Computed values

DFT-r2SCAN gives MgZnGe in Pnma an absolute value of eQV_zz/h at the zinc nucleus of 3.91 MHz, a highest zero-field quadrupole resonance frequency of the Zn nuclei of 1.14 MHz, an EFG Vzz (Ge) of 4.64 ×10²¹ V/m², an EFG asymmetry parameter η at the Ge site of 0.89, an absolute value of eQV_zz/h at the germanium nucleus of 22.0 MHz and a highest zero-field quadrupole resonance frequency of the Ge nuclei of 3.42 MHz. r²SCAN+U predicts that Cs2Co(SO4)2·6H2O in P21/c has an absolute value of eQV_zz/h at the cobalt nucleus of 108 MHz, a highest zero-field quadrupole resonance frequency of the Co nuclei of 22.9 MHz, an EFG Vzz (S) of -0.64 ×10²¹ V/m², an EFG asymmetry parameter η at the S site of 0.89, an absolute value of eQV_zz/h at the sulfur nucleus of 1.08 MHz and a highest zero-field quadrupole resonance frequency of the S nuclei of 0.609 MHz. DFT-r2SCAN gives BaIn2HfF8 in P2/m an absolute value of eQV_zz/h at the indium nucleus of 121 MHz, a highest zero-field quadrupole resonance frequency of the In nuclei of 20.0 MHz, an EFG Vzz (Hf) of 32.2 ×10²¹ V/m², an EFG asymmetry parameter η at the Hf site of 0.33, an absolute value of eQV_zz/h at the hafnium nucleus of 2620 MHz and a highest zero-field quadrupole resonance frequency of the Hf nuclei of 555 MHz. DFT-r2SCAN predicts that CaIr2As2 in P3221 has an absolute value of eQV_zz/h at the arsenic nucleus of 62.3 MHz and a highest zero-field quadrupole resonance frequency of the As nuclei of 31.8 MHz. DFT-r2SCAN gives Mo₃V₂Ta₂ in #12 an absolute value of eQV_zz/h at the vanadium nucleus of 0.417 MHz and a highest zero-field quadrupole resonance frequency of the V nuclei of 0.087 MHz. DFT-r2SCAN gives Zn₆NbSc in #123 an absolute value of eQV_zz/h at the niobium nucleus of 24.0 MHz and a highest zero-field quadrupole resonance frequency of the Nb nuclei of 4.00 MHz. r²SCAN+rVV10 predicts that N₂H₈NbOF₅ in #15 has an absolute value of eQV_zz/h at the oxygen nucleus of 2.21 MHz and a highest zero-field quadrupole resonance frequency of the O nuclei of 0.645 MHz. r²SCAN+rVV10 gives C10H10Li2O8S2 in P21/c an absolute value of eQV_zz/h at the sulfur nucleus of 3.50 MHz and a highest zero-field quadrupole resonance frequency of the S nuclei of 1.82 MHz. r²SCAN+rVV10 predicts that NiCuS₄ in #15 has an absolute value of eQV_zz/h at the nickel nucleus of 48.7 MHz and a highest zero-field quadrupole resonance frequency of the Ni nuclei of 24.5 MHz. r²SCAN+U gives CrPO4·H2O in C2/c an absolute value of eQV_zz/h at the hydrogen nucleus of 0.139 MHz, a highest zero-field quadrupole resonance frequency of the H nuclei of 0.106 MHz, an EFG Vzz (P) of -1.63 ×10²¹ V/m² and an EFG asymmetry parameter η at the P site of 0.68. DFT-r2SCAN gives MoSI in #216 an absolute value of eQV_zz/h at the sulfur nucleus of 7.64 MHz, a highest zero-field quadrupole resonance frequency of the S nuclei of 3.82 MHz, an EFG Vzz (I) of -26.4 ×10²¹ V/m², an EFG asymmetry parameter η at the I site of 0.00, an absolute value of eQV_zz/h at the iodine nucleus of 440 MHz and a highest zero-field quadrupole resonance frequency of the I nuclei of 132 MHz. r²SCAN+rVV10 gives CrGeSe3 in P21/m an absolute value of eQV_zz/h at the germanium nucleus of 10.9 MHz and a highest zero-field quadrupole resonance frequency of the Ge nuclei of 1.76 MHz. DFT-r2SCAN predicts that CaZrAs₂O₈ in #12 has an absolute value of eQV_zz/h at the zirconium nucleus of 36.7 MHz, a highest zero-field quadrupole resonance frequency of the Zr nuclei of 10.8 MHz, an EFG Vzz (As) of -8.39 ×10²¹ V/m², an EFG asymmetry parameter η at the As site of 0.06, an absolute value of eQV_zz/h at the arsenic nucleus of 63.1 MHz and a highest zero-field quadrupole resonance frequency of the As nuclei of 31.6 MHz. r²SCAN+rVV10 gives Ca2InBiSb in P21/m an absolute value of eQV_zz/h at the bismuth nucleus of 793 MHz, a highest zero-field quadrupole resonance frequency of the Bi nuclei of 129 MHz, an EFG Vzz (Sb) of 21.8 ×10²¹ V/m², an EFG asymmetry parameter η at the Sb site of 0.27, an absolute value of eQV_zz/h at the antimony nucleus of 287 MHz and a highest zero-field quadrupole resonance frequency of the Sb nuclei of 84.8 MHz. r²SCAN+U gives NiCa₂AsO₆ in #11 an absolute value of eQV_zz/h at the arsenic nucleus of 79.3 MHz and a highest zero-field quadrupole resonance frequency of the As nuclei of 43.0 MHz. DFT-r2SCAN predicts that SrCa2Al4 in Immm has an absolute value of eQV_zz/h at the calcium nucleus of 0.932 MHz and a highest zero-field quadrupole resonance frequency of the Ca nuclei of 0.187 MHz.